Calculated properties

formula & symmetry & system & functional & remark & result \\
\hline
PbSbO2Cl & Cmcm & - & r²SCAN+rVV10 & - & shear modulus of elasticity 29 GPa; elastic modulus (E) 75 GPa \\
PrHg(110) deposited on GaAs(110) & - & - & r²SCAN+rVV10 & this method failed a lab check: work of separation & work of separation W$_{sep}$ 1.87 J m-2 \\
Hf$_{5}$Ru$_{4}$In & P4/mmm, tetragonal & - & r2SCAN meta-GGA & - & L* 77; redness (a*) 0.00; color parameter b* 5; metric chroma C*$_{ab}$ 5 \\
C18H26N4O12Zn & P-1 & - & r²SCAN+rVV10 & - & effective electron mass along a direction 20° from [010] 5.9 m_0; effective mass of electrons at an angle of 21° to the normal of the (100) plane 10 m_0 \\
Sc$_{4}$C$_{2}$Se & Cmcm, orthorhombic & - & r2SCAN meta-GGA & - & number of interstitial electrons per formula unit 0.12 \\
Ga4AlAsP4 & Imm2 & +6.75% shear strain between [100] and [010] & PET-OMAD-S (machine-learned potential) & - & ΔE vs. the undeformed cell 8.525 meV/atom; τ 1.946 GPa \\
Cs$_{2}$La$_{6}$N$_{2}$Te$_{7}$ & C2/m, monoclinic & - & r²SCAN+rVV10 & - & principal EFG component V$_{zz}$ at the Cs site -4.59 ×10²¹ V/m²; asymmetry parameter η of the Cs EFG tensor 0.97; unsigned quadrupole coupling constant (QCC) of Cs 0.381 MHz; position of the highest-frequency peak in the cesium NQR spectrum 0.073 MHz; principal EFG component V$_{zz}$ at the N site -1.62 ×10²¹ V/m²; asymmetry parameter η of the N EFG tensor 0.66 \\
Ru$_{5}$Ir$_{4}$ (301) & I4/mmm, tetragonal & - & r2SCAN meta-GGA & - & r2SCAN molecular adsorption energy of N$_{2}$ -0.66 eV \\